Computed values

At the r2SCAN level, KIr2Ge2 (I4/mmm) shows a volume of the unit cell of 197.4 Å³ and a number of formula units Z of 2.
At the r2SCAN level, Cs$_{2}$Cd$_{2}$SnTe$_{4}$ (#12) shows a unit-cell volume of 700.8 Å³ and a number of atoms in the cell of 18.
At the PET-OMAD-S (machine-learned potential) level, Mg$_{2}$TiSiO$_{6}$ (#146) shows a unit-cell volume (hexagonal axes) of 284.6 Å³ and a number of atoms in the cell of 30.
At the GFN1-xTB (tight binding) level, In5BP6 (Cm) shows a cell volume V (Z = 2) of 565.2 Å³ and a volume per atom of 23.55 Å³.
According to PET-OMat-S (machine-learned potential), Mg$_{3}$Cd$_{2}$ZnS$_{6}$ (#115) has a unit-cell volume of 282.9 Å³, a number of formula units Z of 1 and a volume per atom of 23.57 Å³.
According to PBEsol, ordered HgSe$_{0.4}$Te$_{0.6}$ (#71) has a cell volume of 509.3 Å³ and a number of atoms in the cell of 20.
At the PBE+D3(BJ) level, K$_{2}$FCl (#123) shows a volume of the conventional unit cell (4 atoms) of 105.1 Å³.
According to r2SCAN+rVV10, Pb2IF3 (P4/nmm) has a cell volume (Z = 2) of 260.3 Å³.
According to PBE, CoPt (#221) has a conventional cell volume of 27.46 Å³ and a number of atoms in the cell of 2.
At the rev-vdW-DF2 level, graphite (carbon) (#194) shows a unit cell volume (4 atoms) of 34.75 Å³ and a volume per atom of 8.687 Å³.
At the LDA level, orthorhombic NiGe (Pnma) shows a unit cell volume of 102.7 Å³, a number of atoms in the cell of 8 and a volume per atom of 12.84 Å³.
At the PBEsol level, NbAu2 (P6/mmm) shows a cell volume (Z = 1) of 50.49 Å³ and a volume per atom of 16.83 Å³.
At the MACE-MPA-0 (machine-learned potential) level, rhombohedral BiAlO$_{3}$ shows a volume of the conventional unit cell (hexagonal axes) of 348.5 Å³ and a number of atoms in the cell of 30.
At the r2SCAN level, Sr$_{2}$Te$_{3}$Se$_{3}$ (#8) shows a unit cell volume of 471.4 Å³ and a number of formula units Z of 2.
According to r2SCAN, AlRhO3 (R3c) has a unit cell volume (hexagonal axes) of 286.8 Å³ and a number of atoms in the cell of 30.
According to PBE, K2LaIO6 (Fm-3m) has a volume of the conventional unit cell (Z = 4) of 630.4 Å³ and a volume per atom of 15.76 Å³.